Computed values

[PBEsol+DMFT] ScCo₂Al intermetallic (Fm3̄m, no. 225), on the lattice of ScCo2Sn: Sommerfeld parameter γ = 1.884 mJ/(mol K²)
[PBEsol] MoNi₂ intermetallic (P6/mmm, no. 191): absolute entropy at 298.15 K = 85.47 J/(mol K)
[r2SCAN] MnGeOS (P4/nmm, no. 129): energy above the convex hull = 304 meV/atom, energy of cohesion = 4.16 eV/atom, DOS(E_F) = 0.40 per eV per atom, band value of the electronic specific heat coefficient = 3.72 mJ/(mol K²), density ρ = 4.45 g/cc
[r2SCAN] Y2AgAu3 (P4mm): energy above the convex hull = 0.0 meV/atom, energy of cohesion = 4.35 eV/atom, DOS(E_F) = 0.36 per eV per atom, band value of the electronic specific heat coefficient = 5.04 mJ/(mol K²), density ρ = 11.56 g/cc, formation energy E_f calculated with spin–orbit coupling (SOC) = -0.797 eV/atom
[r2SCAN] Yb3TlN (Pm-3m): energy above the convex hull = 0.0 meV/atom, energy of cohesion = 3.54 eV/atom, DOS(E_F) = 2.39 per eV per atom, band value of the electronic specific heat coefficient = 28.15 mJ/(mol K²), density ρ = 11.12 g/cc, formation energy E_f calculated with spin–orbit coupling (SOC) = -1.032 eV/atom
[r2SCAN] ScHfPdAu intermetallic (F4̄3m, no. 216): energy above the convex hull = 91 meV/atom, energy of cohesion = 5.16 eV/atom, DOS(E_F) = 0.73 per eV per atom, band value of the electronic specific heat coefficient = 6.92 mJ/(mol K²), density ρ = 11.69 g/cc, formation energy E_f calculated with spin–orbit coupling (SOC) = -0.704 eV/atom
[PBEsol+DMFT] SrFe₂SiP (I4mm, no. 107), on the lattice of CaFe2SiP: Sommerfeld parameter γ = 9.720 mJ/(mol K²)
[r2SCAN] Mg₆PdBi₂ intermetallic (P6̄2m, no. 189): energy above the convex hull = 32 meV/atom, energy of cohesion = 2.44 eV/atom, DOS(E_F) = 0.44 per eV per atom, band value of the electronic specific heat coefficient = 9.36 mJ/(mol K²), density ρ = 5.37 g/cc, formation energy E_f calculated with spin–orbit coupling (SOC) = -0.325 eV/atom
[r2SCAN+rVV10] BaTeSe₂ (C222, no. 21): energy above the convex hull = 117 meV/atom, energy of cohesion = 3.66 eV/atom, DOS(E_F) = 0.18 per eV per atom, band value of the electronic specific heat coefficient = 1.68 mJ/(mol K²), density ρ = 4.94 g/cc, formation energy E_f calculated with spin–orbit coupling (SOC) = -1.127 eV/atom
[r2SCAN] ScGaAl (Immm): energy above the convex hull = 26 meV/atom, energy of cohesion = 4.05 eV/atom, DOS(E_F) = 0.36 per eV per atom, band value of the electronic specific heat coefficient = 2.52 mJ/(mol K²), density ρ = 4.42 g/cc
[PBEsol+DMFT] Co₂B (dicobalt boride) (P6₃/mmc, no. 194): Sommerfeld parameter γ = 22.290 mJ/(mol K²); vs observed: Co2B (I4/mcm): Sommerfeld coefficient = 13.401 mJ/(mol K²)
[r2SCAN, harmonic] vanadium germanide V₇Ge (Pm3̄, no. 200): upper edge divided by lower edge of the lowest-frequency gap in the r2SCAN phonon spectrum (set to 1 without a gap) = 1, r2SCAN ZPE = 41.2 meV/atom, vib. entropy (298 K, r2SCAN) = 205.6 J/(mol K)
[PBEsol+DMFT] Co₂AgAl₃ intermetallic (P4/mmm, no. 123), (110) surface, 4.0 Å film: Sommerfeld parameter γ = 12.702 mJ/(mol K²)
[PBEsol+DMFT] Sc₄TiIr₅ intermetallic (P4/mmm, no. 123): Sommerfeld parameter γ = 9.78 mJ/(mol K²)
[r2SCAN+rVV10] yttrium platinum antimonide Y₂PtSb (Amm2, no. 38): energy above the convex hull = 93 meV/atom, energy of cohesion = 5.67 eV/atom, DOS(E_F) = 0.38 per eV per atom, band value of the electronic specific heat coefficient = 3.64 mJ/(mol K²), density ρ = 8.34 g/cc, formation energy E_f calculated with spin–orbit coupling (SOC) = -1.254 eV/atom
[r2SCAN] LaMgGa2Al2 (P-3m1): energy above the convex hull = 30 meV/atom, energy of cohesion = 3.52 eV/atom, DOS(E_F) = 0.32 per eV per atom, band value of the electronic specific heat coefficient = 4.50 mJ/(mol K²), density ρ = 4.78 g/cc